Simulation summary

Formula	Functional	Number of electrons in occupied 4d states per Ag atom	Normalized first moment of the occupied Ag 4d projected density of states about the VBM [eV]	Number of electrons in occupied 5d states per Au atom	Normalized first moment of the occupied Au 5d projected density of states about the VBM [eV]	Number of electrons in occupied 5s states per Te atom	Normalized first moment of the occupied Te 5s projected density of states about the VBM [eV]
petzite AuAg3Te2	r²SCAN	9.9	-4.18	9.7	-4.11	1.9	-11.44